r2SCAN+rVV10 with HSE06 band edges gives AuIn2(111)/single-layer GaSe (remark: this method failed a lab check: a barrier's change between two contacts, against spectra) an electron barrier of 0.762 eV and a hole barrier of 2.226 eV.

r2SCAN+rVV10 predicts that CsKGeTeS2 (C2/m) has an electrons per atom (filled shells, Ge 4p) of 2.3, an electrons per atom (filled shells, Te 5s) of 1.8, a band centre from the valence band top (filled shells, Te 5s) of -9.78 eV, an electrons per atom (filled shells, Te 5p) of 4.7, a band centre from the valence band top (filled shells, Te 5p) of -0.96 eV and an electrons per atom (filled shells, S 3p) of 4.8.

DFT-r2SCAN predicts that ZnO (F-43m) (+1.6% biaxial strain in the (110) plane) has an energy relative to the unstrained cell of 4.349 meV/atom and a mean in-plane stress, positive in tension of 3.669 GPa.

DFT-r2SCAN gives Ni2CoTe2 (Ibam) a volume of 16.2 Å³ per atom.

DFT-r2SCAN gives ZrV2B2 (I4/mmm) a shear modulus of 135 GPa, a Young's modulus of 336 GPa, a Poisson ratio of 0.24, a density of 6.13 g/cm³, a hydrostatic bulk modulus of 217 GPa and a universal anisotropy index of 1.5.

DFT-r2SCAN predicts that Nd3NS3 (Pnma) (remark: 4f levels left out) has a gap slope with pressure of -86.3 meV/GPa, a calculated gap slope with log volume of 4.92 eV, a calculated least direct gap slope with log volume of 4.92 eV and a hydrostatic bulk modulus of 57.0 GPa.

r2SCAN with HSE06's shift gives non-crystalline Ge–Te–Se (23 at.% Ge, 38 at.% Te and 39 at.% Se) (remark: a learned potential made the glass) a refractive index at 1550 nm of 3.139.

DFT-r2SCAN predicts that Zr2TeSe2 (C2/c) has an electrons per atom (filled shells, Se 4p) of 4.5 and a band centre from the Fermi level (filled shells, Se 4p) of -4.29 eV.